Calculated properties

compound & symmetry & functional & result \\
\hline
AlZnTiZr & No. 99 & DFT-r2SCAN & unsigned quadrupole coupling constant (QCC) of Ti 8.27 MHz; highest pure quadrupole resonance frequency of titanium 1.77 MHz; zinc electric field gradient (Vzz) -4.50 ×10²¹ V/m²; η of the EFG at Zn 0.00; unsigned quadrupole coupling constant (QCC) of Zn 13.3 MHz; highest pure quadrupole resonance frequency of zinc 3.98 MHz \\
C₁₆H₁₆N₄O & No. 2 & r2SCAN+rVV10 & ⟨q_Bader⟩(C) 0.14 e; ⟨q_Bader⟩(H) 0.14 e; ⟨q_Bader⟩(O) -0.82 e; ⟨q_Bader⟩(N) -0.92 e \\